DFT-r2SCAN gives PdF<sub>2</sub> (palladium(II) fluoride) [P-1] a conventional cell volume of 137.3 Å³ and a number of atoms in the cell of 9.

DFT-HSE06 gives NbPd<sub>2</sub>Cu [P4/mmm] a unit cell volume of 59.97 Å³, a number of atoms in the cell of 4 and a volume per atom of 14.99 Å³.

r2SCAN+D3(BJ) gives C<sub>2</sub>HgN<sub>2</sub>Se<sub>2</sub> [C2/m] a unit cell volume of 299.1 Å³ and a number of formula units Z of 2.

DFT-r2SCAN gives CsCuZrS<sub>3</sub> [Cmcm] a volume of the conventional unit cell of 579.1 Å³ and a number of formula units Z of 4.

DFT-r2SCAN predicts that kesterite MgCu<sub>2</sub>SnSe<sub>4</sub> has a unit cell volume of 383.7 Å³ and a number of atoms in the cell of 16.

PET-MAD-S 1.6+D3(BJ) (machine-learned potential) gives Ca4Se3S [Pm-3m] a cell volume V (8 atoms) of 199.8 Å³.

AM05 predicts that HfSnO<sub>4</sub> [Pmma] has a cell volume (Z = 2) of 243.5 Å³.

r2SCAN+U predicts that LiPdCrO<sub>4</sub> [Imma] has a volume of the unit cell of 294.8 Å³, a number of atoms in the cell of 28 and a volume per atom of 10.53 Å³.

r2SCAN+rVV10 gives Na<sub>2</sub>Sn<sub>3</sub>B<sub>3</sub>N<sub>3</sub>Se<sub>4</sub> [P321] a conventional cell volume (Z = 1) of 297.1 Å³ and a volume per atom of 19.81 Å³.

DFT-r2SCAN gives LaAg2Pb2 [I4/mmm] a cell volume V of 265.5 Å³ and a number of formula units Z of 2.

DFT-HSE06 gives Ta3WTi2C6 [P-3m1] a unit cell volume (Z = 1) of 126.5 Å³.

SevenNet-l3i5 (machine-learned potential) predicts that Pt<sub>4</sub>AuZn<sub>3</sub> [I4/mmm] has a cell volume of 243.0 Å³ and a number of atoms in the cell of 16.

DFT-r2SCAN gives SiO<sub>2</sub> (silica) [I4<sub>1</sub>/amd] a unit cell volume of 102.3 Å³ and a number of formula units Z of 4.

DFT-r2SCAN predicts that Cs4KAg3F12 [I4/mmm] has a unit-cell volume of 741.6 Å³ and a number of atoms in the cell of 40.

DFT-r2SCAN gives InAl<sub>4</sub>Sb<sub>4</sub>As [R3m] a unit cell volume (hexagonal axes, 30 atoms) of 875.5 Å³.

PBE0 gives NbOCl<sub>3</sub>·H<sub>2</sub>O [P2<sub>1</sub>/m] a cell volume V of 337.6 Å³, a number of atoms in the cell of 16 and a volume per atom of 21.10 Å³.

DFT-HSE06 gives Sn<sub>3</sub>Si<sub>4</sub>C<sub>3</sub> [R3m] a unit-cell volume (hexagonal axes) of 531.9 Å³, a number of atoms in the cell of 30 and a volume per atom of 17.73 Å³.

DFT-PBEsol gives CaPbSn2O6 [Pmm2] a volume of the unit cell (Z = 1) of 135.1 Å³.

DFT-HSE06 predicts that PtZr<sub>2</sub>O<sub>6</sub> [P4<sub>2</sub>/mnm] has a unit cell volume (18 atoms) of 217.8 Å³.

DFT-PBEsol predicts that Y2Co8SiGe [Immm] has a conventional cell volume (24 atoms) of 316.0 Å³ and a volume per atom of 13.17 Å³.

optB86b-vdW gives BiAlO<sub>3</sub> [Pbam] a unit cell volume (40 atoms) of 440.0 Å³.

r2SCAN+SOC gives Hf<sub>4</sub>Ru<sub>3</sub>Zn [P4/mmm] a unit cell volume (Z = 1) of 136.3 Å³ and a volume per atom of 17.04 Å³.

r2SCAN+U gives La9Ni5O19 [Fmm2] a conventional cell volume (Z = 4) of 1885 Å³.

DFT-PBEsol predicts that TiCr<sub>3</sub>Se<sub>6</sub> [R3] has a unit cell volume (hexagonal axes, Z = 3) of 558.7 Å³ and a volume per atom of 18.62 Å³.